Simulation summary

r2SCAN run on orthorhombic BaAu₅Si₂ (space group No. 62) finished: mass density = 11.68 g cm⁻³, energy relative to competing phases = -54 meV atom⁻¹, cohesive energy of the solid = 4.00 eV atom⁻¹, N(EF) = 0.28 per eV per atom
r2SCAN with HSE06's shift run on amorphous Ge₃₀As₆Te₆₄ (at.%) (remark: a learned potential made the glass; this method failed a lab check: Tauc gap, between like materials) finished: computed Tauc band gap = 0.630 eV